orthorhombic Au2 Cu2 Si1 [Fmm2, orthorhombic] by r²SCAN => 3d orbital population per Cu atom (occupied states) 9.8, occupied Cu 3d band center relative to the Fermi level -2.99 eV, 5d orbital population per Au atom (occupied states) 9.7, occupied Au 5d band center relative to the Fermi level -5.06 eV, 3p orbital population per Si atom (occupied states) 3.5, occupied Si 3p band center relative to the Fermi level -4.27 eV
cubic Ge1 La8 Se7 [Fm-3m, cubic] by r2SCAN+rVV10 => 5d orbital population per La atom (occupied states) 2.1, 4f orbital population per La atom (occupied states) 0.2, occupied La 4f band center relative to the Fermi level -2.28 eV, 4s orbital population per Ge atom (occupied states) 1.3, occupied Ge 4s band center relative to the Fermi level -7.95 eV, 4p orbital population per Ge atom (occupied states) 3.0
K2IrCuH6 [P-3m1] by r²SCAN => 3p orbital population per K atom (occupied states) 6.0, VBM-referenced center of mass of the occupied K 3p partial DOS -13.99 eV, 5d orbital population per Ir atom (occupied states) 8.1, VBM-referenced center of mass of the occupied Ir 5d partial DOS -2.81 eV, 3d orbital population per Cu atom (occupied states) 9.8, VBM-referenced center of mass of the occupied Cu 3d partial DOS -1.15 eV
triclinic C14H7ClN4O5 [P-1, triclinic] by r2SCAN+rVV10 => 2p orbital population per C atom (occupied states) 2.6, VBM-referenced center of mass of the occupied C 2p partial DOS -4.78 eV, 1s orbital population per H atom (occupied states) 0.6, VBM-referenced center of mass of the occupied H 1s partial DOS -5.80 eV, 2p orbital population per O atom (occupied states) 4.4, VBM-referenced center of mass of the occupied O 2p partial DOS -3.33 eV
rhombohedral Ag2 Cl6 Rb1 Y1 [R3, rhombohedral] by r2SCAN+rVV10 => 4p orbital population per Rb atom (occupied states) 6.0, VBM-referenced center of mass of the occupied Rb 4p partial DOS -9.84 eV, 4d orbital population per Ag atom (occupied states) 9.9, VBM-referenced center of mass of the occupied Ag 4d partial DOS -1.95 eV, 4d orbital population per Y atom (occupied states) 1.6, 3p orbital population per Cl atom (occupied states) 5.6
monoclinic Co1 Fe3 [P21/m, monoclinic] by r²SCAN => 3d orbital population per Fe atom (occupied states) 6.8, occupied Fe 3d band center relative to the Fermi level -2.46 eV, 3d orbital population per Co atom (occupied states) 7.7, occupied Co 3d band center relative to the Fermi level -2.97 eV
tetragonal ordered Rh2ZnSn0.5Ge0.5 [P4/mmm, tetragonal] by r²SCAN => 5p orbital population per Sn atom (occupied states) 2.9, occupied Sn 5p band center relative to the Fermi level -4.62 eV, 4s orbital population per Ge atom (occupied states) 1.4, occupied Ge 4s band center relative to the Fermi level -10.08 eV, 4p orbital population per Ge atom (occupied states) 2.9, occupied Ge 4p band center relative to the Fermi level -4.82 eV
LaRuPdGe2 [I-4m2] by r²SCAN => 4d orbital population per Pd atom (occupied states) 9.2, occupied Pd 4d band center relative to the Fermi level -4.11 eV, 4s orbital population per Ge atom (occupied states) 1.3, occupied Ge 4s band center relative to the Fermi level -9.29 eV, 4p orbital population per Ge atom (occupied states) 2.7, occupied Ge 4p band center relative to the Fermi level -3.51 eV